Al5N2P2Sb [R3m, #160], ε_[11-20] = +2.25%, uniaxial / HSE06 (remark: doubtful) / ΔE vs. the undeformed cell: 1.472 meV/atom
magnesium zinc indium oxide (MgZnIn4O8) [F-43m, #216], ε_[111] = -2.25%, uniaxial / r²SCAN+rVV10 / ΔE vs. the undeformed cell: 3.912 meV/atom / uniaxial stress (tension positive): -4.342 GPa
β-PbO2 [P42/mnm], +1% biaxial strain in the (110) plane / PBEsol / ΔE vs. the undeformed cell: 3.101 meV/atom / average in-plane normal stress (+ tensile, − compressive): 3.417 GPa
MgZnPb2Br8 [C2/m], -1.5% uniaxial strain along [010] / r²SCAN+D3(BJ) / ΔE vs. the undeformed cell: 0.827 meV/atom / uniaxial stress (tension positive): -0.587 GPa
InSiS3 [P-31m, #162], +3% strain along the [1-100] axis, no transverse cell relaxation / MACE-MPA-0+D3(BJ) (machine-learned potential) / ΔE vs. the undeformed cell: 6.280 meV/atom / uniaxial stress (tension positive): 2.969 GPa
ordered SnS0.25Se0.75 [R-3m, #166], ε_[1-100] = -2.4%, uniaxial / PET-OMAD-S (machine-learned potential) / ΔE vs. the undeformed cell: 1.527 meV/atom / uniaxial stress (tension positive): -0.814 GPa
hafnium nickel silicide (HfNi2Si2) [I4/mmm, #139], ε_[110] = -0.5%, uniaxial / PET-OMAD-S (machine-learned potential) / ΔE vs. the undeformed cell: 0.182 meV/atom / uniaxial stress (tension positive): -0.928 GPa
hafnium zirconium carbide (HfZr5C6) [C2/m, #12], (100) plane strained biaxially by +1.5% / PET-OMAD-S (machine-learned potential) / ΔE vs. the undeformed cell: 7.205 meV/atom / average in-plane normal stress (+ tensile, − compressive): 6.362 GPa
Hf4MoSi3 [I4/mcm], +0.8% biaxial strain in the (110) plane / SevenNet-0 (machine-learned potential) / ΔE vs. the undeformed cell: 1.481 meV/atom / average in-plane normal stress (+ tensile, − compressive): 1.720 GPa
In3GaSeS3 [Pm], -3% biaxial strain in the (001) plane / PBEsol (remark: doubtful: it relaxed to a cell whose proportions differ from the given one's by over 8%) / ΔE vs. the undeformed cell: 8.702 meV/atom / average in-plane normal stress (+ tensile, − compressive): -2.135 GPa
Eu2H3Cl [P-3m1], +1.6% biaxial strain in the (0001) plane / HSE06 (remark: doubtful: the result may have an error that comes from the set-up or the analysis) / ΔE vs. the undeformed cell: 1.050 meV/atom
B4P3Sb [Amm2, #38], ε_[100] = -0.75%, uniaxial / PET-OMat-S (machine-learned potential) / ΔE vs. the undeformed cell: 0.637 meV/atom / uniaxial stress (tension positive): -2.052 GPa